compound, space group, system, functional, remark, result
orthorhombic ordered HfSi₀.₅Ge₀.₅, Amm2, -, PBEsol+SOC, doubtful, mean Fermi velocity ⟨v_F⟩ 4.384 10⁵ m/s
LaCaNiCu, Amm2, -, r2SCAN meta-GGA, doubtful, mean Fermi velocity ⟨v_F⟩ 3.486 10⁵ m/s
AgCu2, I4/mmm, -, GGA-PBEsol, doubtful, mean Fermi velocity ⟨v_F⟩ 9.619 10⁵ m/s
monoclinic TaAu, P2₁/m, on the lattice of VAu, AM05, -, mean Fermi velocity ⟨v_F⟩ 5.322 10⁵ m/s
Zr2WMo, P4mm, -, r2SCAN+SOC, doubtful, mean Fermi velocity ⟨v_F⟩ 3.576 10⁵ m/s
tetragonal RuPt₃, P4/mmm, -, DFT-LDA, doubtful, mean Fermi velocity ⟨v_F⟩ 3.536 10⁵ m/s
tetragonal MgCuPd₂, P4/mmm, -, MS1, -, mean Fermi velocity ⟨v_F⟩ 7.105 10⁵ m/s
cubic La₃Sn, Pm3̄m, -, AM05, doubtful, mean Fermi velocity ⟨v_F⟩ 3.202 10⁵ m/s
tetragonal PdNi₂Sn, P4/mmm, -, r2SCAN meta-GGA, -, "mean Fermi velocity ⟨v_F⟩ 1.659 10⁵ m/s; directionally averaged bare plasma frequency 1.751 eV; intraband plasma energy for polarisation parallel to the basal plane 1.695 eV; c-axis Drude plasma frequency 1.859 eV; product of resistivity and electron mean free path, averaged over directions 34.35 10⁻¹⁶ Ω m²; ab-plane ρ × λ 39.66 10⁻¹⁶ Ω m²"
tetragonal VAg, P4/nmm, -, DFT-LDA, doubtful, mean Fermi velocity ⟨v_F⟩ 3.484 10⁵ m/s
tetragonal ZnAgCu, I4mm, -, r2SCAN meta-GGA, doubtful, mean Fermi velocity ⟨v_F⟩ 12.56 10⁵ m/s